Calculated properties

| Crystal | Space group | Case | lab value | Theory | Remark | Static dielectric constant κ |
|---|---|---|---|---|---|---|
| ZnTe | #216 | +6.75% shear strain between [001] and [110] | unstrained ZnTe (F-43m): static permittivity = 10 (298 K, unclamped) | GGA-PBEsol | doubtful | 11.7 |